With PBEsol, we obtain for Sn3Si3N8 (space group #6) an energy of mixing from Si3N4 and Sn3N4 in the P63/m structure of 117.3 meV/atom.